Computed values

HSE06 run on amorphous GeO2, Zr on Ge's site (remark: this method failed its lab check; a learned potential made the glass; the carrier often lies away from the defect) finished: SD of the (0/-1) level above EV over sites = 0.42 eV
HSE06 run on non-crystalline In₄₀O₆₀ (at.%), Se-for-In substitution (Se_In) (remark: this method failed its lab check; a learned potential made the glass; often metastable) finished: SD of the (+1/0) level above EV over sites = 0.06 eV
HSE06 run on non-crystalline Al₅₀N₅₀ (at.%), C-for-N substitution (C_N) (remark: this method failed its lab check in oxides; a learned potential made the glass) finished: SD of the (+2/+1) level above EV over sites = 0.47 eV, SD of the (+1/0) level above EV over sites = 0.66 eV, SD of the (0/-1) level above EV over sites = 0.32 eV, SD of the (+2/0) level above EV over sites = 0.40 eV, SD of the (+1/-1) level above EV over sites = 0.43 eV
HSE06 run on non-crystalline Al₄₀O₆₀ (at.%), Pb-for-Al substitution (Pb_Al) (remark: this method failed its lab check; a learned potential made the glass) finished: SD of the (+1/0) level above EV over sites = 0.50 eV, SD of the (0/-1) level above EV over sites = 0.53 eV, SD of the (+1/-1) level above EV over sites = 0.46 eV